At the r2SCAN level, orthorhombic V$_6$WRu$_5$ (Cmmm) shows a Curie temperature (Tc) of 239 K, a magnetic ordering temperature in the mean-field approximation of 265 K and a paramagnetic Curie–Weiss temperature of 264 K. At the r2SCAN level, LaNi2Pd3 (P6/mmm) shows a Curie temperature (Tc) of 217 K, a magnetic ordering temperature in the mean-field approximation of 248 K, a paramagnetic Curie–Weiss temperature of 248 K and a bandwidth of spin-wave excitations of 253 meV.